We ran r2SCAN+rVV10 on C₁₂H₁₂N₂O₅SZn (#2) and found that its electron band mass is 9.70 m_0. When RbK3(TeO3)2 (P321) is calculated with r²SCAN, the electron band mass is 1.20 m_0. We ran LDA on C₉H₅N (#2) (remark: doubtful) and found that its electron band mass is 2.06 m_0. We ran r2SCAN+rVV10 on PtGeF₆ (#12) and found that its electron band mass is 3.40 m_0.